Calculated properties

Within r²SCAN, In2Ag9Sr3 [Immm] is found to have a density of states at the Fermi level of 0.45 per eV per atom.